Calculated properties

At the r²SCAN level, Sc$_2$SbSe [Pmmn, orthorhombic] shows a V$_{zz}$ at the Sc nucleus of -2.70 ×10²¹ V/m², an EFG asymmetry parameter η at the Sc site of 0.02, a magnitude of C$_Q$(Sc) of 14.4 MHz, a highest ν$_{NQR}$(Sc) of 3.08 MHz, a V$_{zz}$ at the Sb nucleus of 1.77 ×10²¹ V/m² and an EFG asymmetry parameter η at the Sb site of 0.56.

At the r2SCAN+rVV10 level, the (0001) face of barium magnesium chloride (Ba$_2$MgCl$_6$) [P$\bar{3}$, trigonal] shows a surface ionisation energy of 7.0 eV.

According to r²SCAN, spinel Cu$_2$GeO$_4$ [I4$_1$/amd, tetragonal] has an avg. Bader vol. (Cu) of 9.4 Å³, an avg. Bader vol. (Ge) of 7.9 Å³ and an avg. Bader vol. (O) of 12.2 Å³.

According to r²SCAN, Y2O2(SO4) [C2/c] has a centre of the most intense infrared absorption band of 362 cm^-1, an absolute infrared intensity of the most intense band of 1060 km/mol, a combined IR intensity of all vibrational modes of 6875 km/mol and a highest longitudinal-optic (LO) polar mode frequency of 1240 cm^-1.

At the MACE-MPA-0 (machine-learned potential) level, ordered AlAs$_{0.5}$Sb$_{0.5}$ [R3m, rhombohedral] shows a VRH shear modulus G of 27.75 GPa, a Hill-averaged Young's modulus of 72.22 GPa, a single-crystal elastic constant C11 of 102.0 GPa, a single-crystal elastic constant C12 of 39.61 GPa, a single-crystal elastic constant C13 of 37.24 GPa and a single-crystal elastic constant C33 of 112.9 GPa.

According to LDA, magnesium scandium hafnium oxide (MgSc$_2$HfO$_6$) [R$\bar{3}$, rhombohedral] has a V/N of 12 A^3/atom.

At the GGA-PBEsol level, UCu2As2 [P-3m1] shows a mean density of states in a window of roughly ±0.2 eV centred on E$_F$ of 0.906 states/eV per atom, a spin polarization near the Fermi level of 99.52 % and a maximum atom-resolved spin moment of 1.831 μB.

According to r²SCAN, atacamite Cu$_2$(OH)$_3$Cl has a linear pressure coefficient of E$_g$ of 6.1 meV/GPa, a calculated volumetric deformation potential of the energy gap of -0.44 eV, a calculated direct-gap volume deformation potential a$_V$ of -0.24 eV, a logarithmic volume derivative of the magnetic moment of -0.03 and an incompressibility K of 71.7 GPa.

At the HSE level, electrons trapped by the film itself in amorphous ZrSiO4 (remark: this method missed its lab check; a learned potential made the glass) shows a spread (1σ) across sites of the vertical defect level above E$_v$ for charge -1 to 0 of 0.25 eV and a spread (1σ) across sites of the vertical defect level above E$_v$ for charge -2 to -1 of 0.82 eV.

According to r2SCAN+rVV10, RbNpSeS [R3m] has a conduction-band density-of-states effective mass of 0.96 m0, an effective density of states in the conduction band at room temperature of 2.3e+19 cm^-3, an energy offset of the next same-spin conduction band of 0.00 eV, an exchange splitting between the conduction band minima of the two spin channels of 0.53 eV, a m$_h$ of 1.4 m0 and a hole density-of-states effective mass of 2.0 m0.

At the r2SCAN+rVV10 level, C$_8$H$_{12}$O$_6$P$_2$ [P2$_1$/c, monoclinic] shows a conduction-band density-of-states effective mass of 4.8 m0, an effective density of states in the conduction band at room temperature of 2.6e+20 cm^-3, an energy offset of the second conduction band from the first of 0.00 eV, a m$_h$ of 17 m0, a hole density-of-states effective mass of 21 m0 and an effective DOS N$_v$ (T = 300 K) of 2.5e+21 cm^-3.

At the r2SCAN+U level, lanthanum copper titanium oxide (La$_5$CuTi$_3$O$_{15}$) [P3c1, trigonal] (remark: the magnetic order is undecided) shows a site magnetic moment (max.) of 1.02 μB, a spontaneous magnetization of 0.08 T and an energy of the lowest non-ferromagnetic order relative to the ferromagnetic state of 0.0 meV per magnetic atom.

At the HSE06 with spin–orbit coupling level, ScIrGe [Pnma] shows an undoped c-axis Seebeck coefficient at room temperature of 86 μV K⁻¹, an undoped c-axis Seebeck coefficient at 600 K of 121 μV K⁻¹ and an undoped c-axis Seebeck coefficient at 900 K of 122 μV K⁻¹.

According to r²SCAN, the (111) face of Ni-Rh-Pt compound Ni$_2$Rh$_3$Pt$_3$ [Im$\bar{3}$m, cubic] has an E$_{surf}$ of 1.9 J/m2.

At the r2SCAN+rVV10 and r2SCAN level, Ge$_3$TeSe$_2$ [P3m1, trigonal] shows a max. thickness-shear k² of 35.8 %, a largest effective e$_{31}$ of a substrate-clamped film of 4.20 C/m2 and a largest piezoelectric energy harvesting (PEH) figure of merit of 16.1 GPa.

According to r²SCAN, the Rh-Cu compound RhCu$_2$ [Cmcm, orthorhombic] (using the NiCu$_2$ cell parameters) has a K$_0$ of 331 GPa.

At the r2SCAN+rVV10 level, C$_4$H$_6$N$_2$O$_4$S [P$\bar{1}$, triclinic] shows a 2p-projected electron count per C site in the occupied bands of 2.6, an occupied C 2p band center relative to the valence band maximum of -5.06 eV, a 1s-projected electron count per H site in the occupied bands of 0.6, an occupied H 1s band center relative to the valence band maximum of -6.38 eV, a 2p-projected electron count per O site in the occupied bands of 4.9 and an occupied O 2p band center relative to the valence band maximum of -2.69 eV.

At the r²SCAN level, the Ti-Sn compound TiSn [Pnma, orthorhombic] shows a V$_{zz}$ at the Ti nucleus of -0.93 ×10²¹ V/m², an EFG asymmetry parameter η at the Ti site of 0.03, a magnitude of C$_Q$(Ti) of 5.56 MHz, a highest ν$_{NQR}$(Ti) of 1.19 MHz, a V$_{zz}$ at the Sn nucleus of 8.71 ×10²¹ V/m² and an EFG asymmetry parameter η at the Sn site of 0.21.

At the r²SCAN level, the La-Pd-In compound La$_2$Pd$_2$In [P4/mbm, tetragonal] shows a 5d-projected electron count per La site in the occupied bands of 2.1, a normalized first moment of the occupied La 5d projected density of states about E$_F$ of -2.28 eV, a 4f-projected electron count per La site in the occupied bands of 0.2, a normalized first moment of the occupied La 4f projected density of states about E$_F$ of -2.03 eV, a 4d-projected electron count per Pd site in the occupied bands of 9.2 and a normalized first moment of the occupied Pd 4d projected density of states about E$_F$ of -3.30 eV.

At the DD-RSH-CAM level, yttrium gallium oxide (YGaO$_3$) [Pm$\bar{3}$m, cubic] shows a calculated smallest direct gap of 5.975 eV.

At the r2SCAN+U shifted to the HSE06 gap level, RbCeSi$_2$O$_6$ [C2/c, monoclinic] shows a direct absorption edge (α = 1 μm⁻¹) of 4.43 eV, a calculated excess of the optical onset over the energy gap of 0.01 eV, a direct absorption edge (α = 10 μm⁻¹) of 8.07 eV, a direct-transition absorption coefficient α(589 nm) of 0.00 per μm and a maximum theoretical PV efficiency for a 0.5-micrometer-thick absorber (direct absorption only) of 0.0 %.

According to r²SCAN, the (112) face of yttrium vanadium oxide (YVO$_4$) [Cmcm, orthorhombic] (O termination above O) has an outward relaxation of surface O atoms relative to the slab center of -0.33 angstrom.

According to HSE, palladium platinum antimonide (PdPtSb$_4$) [P2$_1$/c, monoclinic] has a calculated electronic band gap of 0.0 eV.

At the HSE06+D3(BJ) level, OBr$_2$ [I4$_1$/amd, tetragonal] (remark: without LO-TO splitting) shows a highest phonon wavenumber at q = 0 (without LO–TO splitting) of 633 cm^-1.